Formula & Symmetry & Theory & Result \\
\hline
La4Fe3RuO12 & P-1 & r2SCAN+U & unit cell volume (20 atoms) 246.2 Å³ \\
Ag3PO4 & R3c & DFT-PBEsol & unit cell volume (hexagonal axes, 48 atoms) 645.0 Å³ \\
AsB3N4 & P-43m & GFN1-xTB (tight binding) & unit cell volume (8 atoms) 65.54 Å³; volume per atom 8.193 Å³ \\
Y2CSe & R-3m & rev-vdW-DF2 & unit cell volume (hexagonal axes, Z = 3) 239.0 Å³; volume per atom 19.92 Å³ \\
FeCoPt2 & P4/mmm & PET-OMat-S (machine-learned potential) & unit cell volume 52.39 Å³; number of formula units Z 1 \\
FrGd2F7 & Cmmm & DFT-r2SCAN & unit cell volume 378.0 Å³; number of atoms in the cell 20 \\
Y2Pt2AsSb & R3m & DFT-PBE & unit cell volume (hexagonal axes) 416.9 Å³; number of formula units Z 3 \\
tetragonal Na3PS4 & - & r2SCAN0 & unit cell volume 339.0 Å³; number of atoms in the cell 16; volume per atom 21.19 Å³ \\
Ta2Cd & I4/mmm & DFT-r2SCAN & unit cell volume (6 atoms) 113.3 Å³ \\
YVAs2 & P4/mmm & MACE-MPA-0 (machine-learned potential) & unit cell volume 84.18 Å³; number of formula units Z 1; volume per atom 21.04 Å³ \\
SrHg & Pm-3m & DFT-PBEsol & unit cell volume (2 atoms) 60.35 Å³ \\
Mg6La4CuAg & Fmm2 & DFT-HSE06 & unit cell volume (48 atoms) 1296 Å³ \\
BiAlO3 & P4mm & PET-MAD-S 1.6 (machine-learned potential) & unit cell volume 58.71 Å³; number of atoms in the cell 5 \\
TiW & C2/m & DFT-r2SCAN & unit cell volume (8 atoms) 131.1 Å³ \\
ordered GaAs0.5Sb0.5 & Amm2 & SevenNet-0 (machine-learned potential) & unit cell volume 854.7 Å³; number of atoms in the cell 32 \\
alpha-CrPO4 & - & r2SCAN+U+rVV10 & unit cell volume (Z = 12) 846.0 Å³ \\
ordered Sn0.5Ge0.5O2 & I41md & optB88-vdW & unit cell volume 275.5 Å³; number of atoms in the cell 24 \\
Ba4Mo9S22 & Cm & r2SCAN+rVV10 & unit cell volume (70 atoms) 1490 Å³ \\
Cs2I5Br & R3m & r2SCAN+rVV10 & unit cell volume (hexagonal axes) 1052 Å³; number of formula units Z 3 \\
Rb2CeBr8 & C2/m & r2SCAN+rVV10 & unit cell volume (22 atoms) 887.3 Å³ \\
CaCu2Se2 & P-3m1 & DFT-r2SCAN & unit cell volume (5 atoms) 97.56 Å³; volume per atom 19.51 Å³ \\
PbSnF2I2 & P4mm & DFT-r2SCAN & unit cell volume 161.9 Å³; number of formula units Z 1; volume per atom 26.99 Å³ \\
CaYZn2Ga4 & Amm2 & DFT-PBEsol & unit cell volume 295.4 Å³; number of atoms in the cell 16 \\
Mg2Zn4Se4STe & P1 & DFT-PBEsol & unit cell volume (12 atoms) 287.0 Å³ \\